Simulation summary

r²SCAN+rVV10 and r²SCAN gives Bi2OSe2 in Cmc21, orthorhombic (remark: signs depend on the cell's orientation) a piezoelectric strain coefficient (d15) of -43.5 pC/N, a piezoelectric strain coefficient (d24) of -9.2 pC/N, a piezoelectric strain coefficient (d31) of -5.2 pC/N, a piezoelectric strain coefficient (d32) of 29.3 pC/N and a piezoelectric strain coefficient (d33) of -42.7 pC/N. r²SCAN+rVV10 and r²SCAN gives CuGa2AsTe2 in I-4m2 (remark: signs depend on the cell's orientation) a piezoelectric strain coefficient (d15) of -3.3 pC/N and a piezoelectric strain coefficient (d31) of -1.6 pC/N. r²SCAN+rVV10 and r²SCAN gives ordered Mg0.8Cd0.2Se in P3m1, trigonal (remark: signs depend on the cell's orientation) a piezoelectric strain coefficient (d15) of 10.7 pC/N, a piezoelectric strain coefficient (d22) of -0.3 pC/N, a piezoelectric strain coefficient (d31) of 5.0 pC/N and a piezoelectric strain coefficient (d33) of -10.5 pC/N. r²SCAN predicts that ordered ZnSe0.5S0.5 in P3m1, trigonal (remark: signs depend on the cell's orientation) has a piezoelectric strain coefficient (d15) of 2.6 pC/N, a piezoelectric strain coefficient (d22) of -1.2 pC/N, a piezoelectric strain coefficient (d31) of 0.8 pC/N and a piezoelectric strain coefficient (d33) of -1.2 pC/N. r²SCAN+rVV10 and r²SCAN gives BaAg2GeTeS3 in P1, triclinic (remark: signs depend on the cell's orientation) a piezoelectric strain coefficient (d21) of 7.4 pC/N, a piezoelectric strain coefficient (d22) of -12.2 pC/N, a piezoelectric strain coefficient (d23) of 6.3 pC/N, a piezoelectric strain coefficient (d24) of 4.3 pC/N, a piezoelectric strain coefficient (d25) of 2.2 pC/N and a piezoelectric strain coefficient (d26) of 16.3 pC/N. r²SCAN+rVV10 and r²SCAN predicts that Ba2MgSb2 in Cmc21, orthorhombic (remark: signs depend on the cell's orientation) has a piezoelectric strain coefficient (d15) of -1.4 pC/N, a piezoelectric strain coefficient (d24) of -17.3 pC/N, a piezoelectric strain coefficient (d31) of -1.8 pC/N, a piezoelectric strain coefficient (d32) of -14.7 pC/N and a piezoelectric strain coefficient (d33) of 20.1 pC/N. r²SCAN+rVV10 and r²SCAN gives selenium monosulfide in P1, triclinic (remark: signs depend on the cell's orientation) a piezoelectric strain coefficient (d21) of 5.1 pC/N, a piezoelectric strain coefficient (d22) of -13.1 pC/N, a piezoelectric strain coefficient (d23) of 1.1 pC/N, a piezoelectric strain coefficient (d24) of -2.7 pC/N, a piezoelectric strain coefficient (d25) of -32.0 pC/N and a piezoelectric strain coefficient (d26) of 78.3 pC/N. PBEsol+U gives Pd2OF3 in Pm, monoclinic (remark: signs depend on the cell's orientation) a piezoelectric strain coefficient (d31) of -2.6 pC/N, a piezoelectric strain coefficient (d32) of 0.2 pC/N, a piezoelectric strain coefficient (d33) of 1.9 pC/N and a piezoelectric strain coefficient (d35) of 1.5 pC/N. r²SCAN predicts that melilite-type Dy2Be2GeO7 (remark: signs depend on the cell's orientation) has a piezoelectric strain coefficient (d14) of 3.3 pC/N and a piezoelectric strain coefficient (d36) of 2.0 pC/N.